First-principles data

crystal, symmetry, functional, remark, result
Al3GaN4, Amm2, PET-OMAD-S (machine-learned potential), -, cell volume V 171.4 Å³; number of formula units Z 2
SrCl2O8, C2/m, DFT-r2SCAN, -, cell volume V (22 atoms) 281.8 Å³; volume per atom 12.81 Å³
GaLiO2, P63/mmc, DFT-PBEsol, -, cell volume V (8 atoms) 86.68 Å³
DyPt2Si2, P4/nmm, DFT-r2SCAN, -, cell volume V 170.7 Å³; number of atoms in the cell 10
In5As2Sb3, Cm, SevenNet-l3i5 (machine-learned potential), -, cell volume V (20 atoms) 673.9 Å³
InAuBaGe2, I-4m2, SCAN+rVV10, -, cell volume V 236.3 Å³; number of formula units Z 2
Mn3CuLi2O8, C2/m, DFT-PBE, -, cell volume V (Z = 2) 282.5 Å³; volume per atom 10.09 Å³
Bi2PdPtLa2, R3m, DFT-PBE, -, cell volume V (hexagonal axes) 512.9 Å³; number of atoms in the cell 18
ZnRbSb, P63/mmc, DFT-HSE06, -, cell volume V (Z = 2) 205.2 Å³
full-Heusler GaMnCo2, -, SevenNet-l3i5 (machine-learned potential), -, cell volume V 187.0 Å³; number of atoms in the cell 16
ReAuO4, I41/a, DFT-PBEsol, doubtful: it relaxed to a cell whose proportions differ from the given one's by over 8%, cell volume V (24 atoms) 326.8 Å³
AuLaPbSeTe2, Cmcm, DFT-r2SCAN, -, cell volume V 719.8 Å³; number of atoms in the cell 24
AuSr2Si, Amm2, DFT-r2SCAN, -, cell volume V 233.9 Å³; number of formula units Z 2
I-AuBr, -, PBE+D3(BJ), -, cell volume V (Z = 8) 447.0 Å³; volume per atom 27.94 Å³
Rb2CdTiO4, I-4, vdW-DF3-opt2, -, cell volume V (16 atoms) 295.3 Å³; volume per atom 18.45 Å³
Sn2Rh2Sr, P4/nmm, PET-OMAD-S (machine-learned potential), -, cell volume V 216.0 Å³; number of formula units Z 2; volume per atom 21.60 Å³
InY2O4Br, Cmcm, DFT-r2SCAN, -, cell volume V (32 atoms) 529.0 Å³
PtCu3Mo4, Cmm2, DFT-r2SCAN, -, cell volume V (Z = 2) 224.5 Å³
RbHS, P21/m, DFT-r2SCAN, -, cell volume V 159.3 Å³; number of atoms in the cell 6
PbGe3O8, Cmmm, DFT-PBE, -, cell volume V (24 atoms) 261.7 Å³; volume per atom 10.91 Å³
PdCoSbAs, Pmm2, DFT-r2SCAN, -, cell volume V (Z = 2) 136.0 Å³
KICl2, P63/mmc, DFT-r2SCAN, -, cell volume V (8 atoms) 332.6 Å³
PdTiY, P4/nmm, DFT-r2SCAN, -, cell volume V 130.7 Å³; number of formula units Z 2
ordered Cs1.5K1.5As, R-3m, DFT-PBEsol, -, "cell volume V (hexagonal axes, 24 atoms) 1198 Å³; volume per atom 49.92 Å³"
Pd6GeBi, R-3m, MACE-MPA-0 (machine-learned potential), -, cell volume V (hexagonal axes) 400.6 Å³; number of formula units Z 3
PbHgBeSe4, Ama2, DFT-r2SCAN, -, cell volume V 754.5 Å³; number of formula units Z 4
AgMgScY, F-43m, DFT-r2SCAN, -, cell volume V 375.7 Å³; number of formula units Z 4
Hg3S2Se, P3m1, PET-OMat-S+D3(BJ) (machine-learned potential), -, cell volume V 162.6 Å³; number of formula units Z 1
ordered InAs0.5Sb0.5, P3m1, DFT-PBE, -, cell volume V (4 atoms) 131.8 Å³; volume per atom 32.95 Å³
Mn2ZnRb3F9, P-3m1, r²SCAN+U, -, cell volume V 221.5 Å³; number of formula units Z 1; volume per atom 14.77 Å³
CuMgO2, P-6m2, DFT-PBE, -, cell volume V 45.54 Å³; number of formula units Z 1; volume per atom 11.38 Å³
Co3Sc, P63/mmc, DFT-r2SCAN, -, cell volume V 318.7 Å³; number of atoms in the cell 24; volume per atom 13.28 Å³